DFT-PBEsol run on NaN3 (sodium nitride) [No. 166], +1% strain applied along the [11-20] axis (remark: doubtful: the cell may not be fully relaxed) finished: minimum first-shell distance around Na = 2.498 angstrom, maximum first-shell bond length around sodium = 2.509 angstrom, mean transverse strain ε_trans = -0.261 %